L12 InLa3 (space group Pm-3m) by r2SCAN+rVV10 => unit cell volume 128.0 Å³, number of atoms in the cell 4
NaBiSe2 (space group C2/c) by r2SCAN+rVV10 => unit cell volume (Z = 4) 422.6 Å³
trigonal Ga4TeS3 (space group P3m1) by PET-OMat-S+D3(BJ) (machine-learned potential) => unit cell volume (8 atoms) 187.3 Å³
rhombohedral ThNF (space group R-3m) by GGA-PBEsol => unit cell volume (hexagonal axes) 276.0 Å³, number of atoms in the cell 18
Li3PO4 (space group I-42m) by PET-OMat-S (machine-learned potential) => unit cell volume (Z = 2) 158.1 Å³
FeCu8 (space group I4/mmm) by GGA-PBEsol => unit cell volume (18 atoms) 205.3 Å³
Ta4Bi2P3 (space group P63/mmc) by r2SCAN+D4 => unit cell volume (18 atoms) 352.6 Å³
orthorhombic Fe2CuTlS4 (space group Fmm2) by r2SCAN+rVV10 => unit cell volume (32 atoms) 809.3 Å³
cubic SnHgCa2 (space group Fm-3m) by r²SCAN => unit cell volume 447.2 Å³, number of atoms in the cell 16, volume per atom 27.95 Å³
CaAg2GeS4 (space group I222) by PET-OMat-S (machine-learned potential) => unit cell volume (16 atoms) 364.6 Å³
zinc-blende SiSn by WC => unit cell volume (8 atoms) 215.4 Å³
orthorhombic Ga2Ca2O5 (space group Fmmm) by SevenNet-l3i5 (machine-learned potential) => unit cell volume (Z = 8) 912.3 Å³
orthorhombic AlCoNb (space group Cmcm) by r²SCAN => unit cell volume (24 atoms) 339.6 Å³, volume per atom 14.15 Å³
rhombohedral Ga2In3P5 (space group R3m) by GFN1-xTB (tight binding) => unit cell volume (hexagonal axes) 736.9 Å³, number of formula units Z 3, volume per atom 24.56 Å³
rhombohedral AgLu2C (space group R-3m) by HSE => unit cell volume (hexagonal axes, Z = 3) 238.0 Å³
trigonal TiHf2CN2 (space group P3m1) by PET-OMat-S (machine-learned potential) => unit cell volume 67.84 Å³, number of atoms in the cell 6, volume per atom 11.31 Å³